{"compound": "KGdCuO3", "space_group": "#12", "system": "temperature: 300, mass of: K, mass: 132.9", "method": "Boltzmann equation in r²SCAN+U, with K's mass set to 132.9", "remark": "without scattering by spins", "directionally averaged κ_L at 300 K from the r2SCAN+U phonon BTE with one element's mass altered [W m-1 K-1]": 4.58, "phonon thermal conductivity κ_ph in the best heat-conducting direction at 300 K with the mass of one atomic species altered (Boltzmann transport, r2SCAN with a Hubbard U correction) [W m-1 K-1]": 6.55, "lattice thermal conductivity along the least conductive direction at 300 K (BTE, r2SCAN+U, atomic mass of one element modified) [W m-1 K-1]": 2.34, "r²SCAN+U Boltzmann-transport phonon thermal conductivity anisotropy factor (maximum/minimum) at 300 K with one element's atomic mass altered": 2.80, "average isotopically pure lattice thermal conductivity at 300 K (BTE, r2SCAN+U, atomic mass of one element modified) [W m-1 K-1]": 4.63, "κ_lat(300 K) along the a axis from the BTE with r2SCAN+U force constants and mass substitution on one element [W m-1 K-1]": 4.83}
{"compound": "Zn2Pd3O8", "space_group": "#12", "system": "temperature: 300, mass of: Zn, mass: 300.0", "method": "Boltzmann equation in r²SCAN+U, with Zn's mass set to 300", "directionally averaged κ_L at 300 K from the r2SCAN+U phonon BTE with one element's mass altered [W m-1 K-1]": 7.27, "phonon thermal conductivity κ_ph in the best heat-conducting direction at 300 K with the mass of one atomic species altered (Boltzmann transport, r2SCAN with a Hubbard U correction) [W m-1 K-1]": 10.40, "lattice thermal conductivity along the least conductive direction at 300 K (BTE, r2SCAN+U, atomic mass of one element modified) [W m-1 K-1]": 4.12, "r²SCAN+U Boltzmann-transport phonon thermal conductivity anisotropy factor (maximum/minimum) at 300 K with one element's atomic mass altered": 2.52, "average isotopically pure lattice thermal conductivity at 300 K (BTE, r2SCAN+U, atomic mass of one element modified) [W m-1 K-1]": 7.49, "mean fractional linewidth ⟨Γ/ω⟩ at T = 300 K from the phonon BTE (r2SCAN+U, one element assigned a different mass) [%]": 1.50}